Computed values

DFT (r2SCAN) run on Y2GeO5 [C2/c] finished: modulus of rigidity (G) = 53.1 GPa, Young modulus = 132 GPa, Poisson's coefficient ν = 0.24, density = 4.86 g cm⁻³, bulk modulus of elasticity = 79.0 GPa, universal anisotropic index = 0.91; vs expt.: Y2GeO5 (phase not stated): density = 4.83 g/cm³
WC run on hexagonal molybdenum diarsenide (MoAs2) [#194], in the CrAs2 lattice finished: density of states within about 0.2 eV of the Fermi energy = 0.158 states/eV per atom